Computed values

Crystal & Symmetry & System & Theory & κL along a in a single 100 nm grain [W/m·K] & b-axis lattice thermal conductivity of a single 100 nm grain [W/m·K] & Lattice thermal conductivity along the c axis within a single 100 nm grain [W/m·K] \\
\hline
CuTaO3F & P-1, No. 2 & absolute temperature 300 K & DFT (r2SCAN) & 6.6 & 3.9 & 5.5 \\